{"compound": "Rh8Zn", "space_group": "I4/mmm", "method": "DFT (r2SCAN)", "unit-cell volume (18 atoms) [Å³]": 248.4}
{"compound": "Hf2WSiO8", "space_group": "I-4m2", "method": "DFT (PBEsol)", "unit cell volume (Z = 2) [Å³]": 279.5}